DFT results

double perovskite strontium aluminum niobate, Mg_Al center, in the growth environment that most promotes this defect / r²SCAN with HSE06 band edges (remark: further charges may be stable) / formation energy in the -1 charge state with the Fermi level at the valence band maximum: 2.11 eV
leiteite zinc metaarsenite, F_O center, Wyckoff site 4e at 0.5, 0.24, 0.69, growth conditions giving the lowest defect formation energy / r²SCAN+rVV10 with HSE06 band edges / formation energy in the +1 charge state with the Fermi level at the valence band maximum: -1.29 eV / formation energy in the 0 charge state with the Fermi level at the valence band maximum: 1.78 eV / formation energy in the -1 charge state with the Fermi level at the valence band maximum: 5.25 eV
Mg2SiO4 (space group Cmc21), Li on Mg's site, site 4a at 0 0.36 0.17, in the growth that favours it most / r²SCAN with HSE06 band edges (remark: further charges may be stable) / formation energy in the +1 charge state with the Fermi level at the valence band maximum: 1.82 eV / formation energy in the 0 charge state with the Fermi level at the valence band maximum: 1.01 eV / formation energy in the -1 charge state with the Fermi level at the valence band maximum: 2.51 eV
ordered Hg₀.₅Cd₀.₅Te (space group P3m1), Te_Cd center, in the growth environment that most promotes this defect / r²SCAN+rVV10 with HSE06 band edges (remark: further charges may be stable) / formation energy in the +2 charge state with the Fermi level at the valence band maximum: 1.08 eV / formation energy in the +1 charge state with the Fermi level at the valence band maximum: 1.07 eV / formation energy in the 0 charge state with the Fermi level at the valence band maximum: 1.25 eV
ε-silver vanadium oxide, Hᵢ center, μ_i fixed by the host's decomposition phases / r²SCAN with HSE06 band edges / formation energy in the +1 charge state with the Fermi level at the valence band maximum: -1.22 eV / formation energy in the 0 charge state with the Fermi level at the valence band maximum: 0.65 eV
zincblende cadmium sulfide, Moᵢ center, in the growth environment that most promotes this defect / r²SCAN with HSE06 band edges (remark: further charges may be stable) / formation energy in the +1 charge state with the Fermi level at the valence band maximum: 2.27 eV
AlGaTe₃ (space group Cc), Mg_Al center, in the growth environment that most promotes this defect / r²SCAN+rVV10 with HSE06 band edges / formation energy in the 0 charge state with the Fermi level at the valence band maximum: 1.04 eV / formation energy in the -1 charge state with the Fermi level at the valence band maximum: 1.09 eV
cesium sulfate (space group Pnma), Ca_Cs center, Wyckoff position 4c at (0.33, 0.25, 0.91), growth conditions giving the defect its lowest formation energy / r²SCAN with HSE06 band edges (remark: further charges may be stable) / formation energy in the +1 charge state with the Fermi level at the valence band maximum: -2.37 eV / formation energy in the 0 charge state with the Fermi level at the valence band maximum: 2.85 eV / formation energy in the -1 charge state with the Fermi level at the valence band maximum: 10.76 eV
chalcopyrite cadmium germanium phosphide, Pᵢ center, in the growth environment that most promotes this defect / r²SCAN with HSE06 band edges / formation energy in the +3 charge state with the Fermi level at the valence band maximum: 2.35 eV / formation energy in the +1 charge state with the Fermi level at the valence band maximum: 1.88 eV / formation energy in the 0 charge state with the Fermi level at the valence band maximum: 2.70 eV / formation energy in the -1 charge state with the Fermi level at the valence band maximum: 3.83 eV
Al₂CuAgS₄ (space group I-42m), Cu_Al center, in the growth environment that most promotes this defect / r²SCAN with HSE06 band edges / formation energy in the +2 charge state with the Fermi level at the valence band maximum: 0.59 eV / formation energy in the +1 charge state with the Fermi level at the valence band maximum: 1.20 eV / formation energy in the 0 charge state with the Fermi level at the valence band maximum: 0.97 eV / formation energy in the -1 charge state with the Fermi level at the valence band maximum: 1.28 eV / formation energy in the -2 charge state with the Fermi level at the valence band maximum: 2.87 eV
AlPd₂Hf₂Sb (space group I-42d), Hᵢ center, in the growth environment that most promotes this defect / r²SCAN with HSE06 band edges (remark: further charges may be stable) / formation energy in the +1 charge state with the Fermi level at the valence band maximum: 0.69 eV / formation energy in the -1 charge state with the Fermi level at the valence band maximum: 2.01 eV
Mg₂P₂Se₆ (space group R-3), Va_P center, in the growth environment that most promotes this defect / r²SCAN+rVV10 with HSE06 band edges / formation energy in the +1 charge state with the Fermi level at the valence band maximum: 0.51 eV / formation energy in the 0 charge state with the Fermi level at the valence band maximum: 2.20 eV / formation energy in the -1 charge state with the Fermi level at the valence band maximum: 4.14 eV / formation energy in the -2 charge state with the Fermi level at the valence band maximum: 6.75 eV / formation energy in the -3 charge state with the Fermi level at the valence band maximum: 8.72 eV
SrCrO4 (space group I41/a), O vacancy, in the growth that favours it most / r²SCAN with HSE06 band edges (remark: further charges may be stable) / formation energy in the +2 charge state with the Fermi level at the valence band maximum: -3.76 eV / formation energy in the +1 charge state with the Fermi level at the valence band maximum: -1.55 eV
scandium oxychloride (space group Pmmn), Va_O center, in the growth environment that most promotes this defect / r²SCAN+rVV10 with HSE06 band edges / formation energy in the +2 charge state with the Fermi level at the valence band maximum: -6.00 eV / formation energy in the +1 charge state with the Fermi level at the valence band maximum: -3.25 eV / formation energy in the 0 charge state with the Fermi level at the valence band maximum: 0.48 eV / formation energy in the -1 charge state with the Fermi level at the valence band maximum: 5.84 eV / formation energy in the -2 charge state with the Fermi level at the valence band maximum: 11.63 eV
Cd2SnSiAs4 (space group I-4), Al on Sn's site, in the growth that favours it most / r²SCAN+rVV10 with HSE06 band edges / formation energy in the +1 charge state with the Fermi level at the valence band maximum: 1.36 eV / formation energy in the 0 charge state with the Fermi level at the valence band maximum: 0.67 eV / formation energy in the -1 charge state with the Fermi level at the valence band maximum: 0.68 eV
luzonite-type Ga₀.₇₅Al₀.₂₅As, Mg_Al center, in the growth environment that most promotes this defect / r²SCAN with HSE06 band edges / formation energy in the 0 charge state with the Fermi level at the valence band maximum: 1.15 eV / formation energy in the -1 charge state with the Fermi level at the valence band maximum: 1.20 eV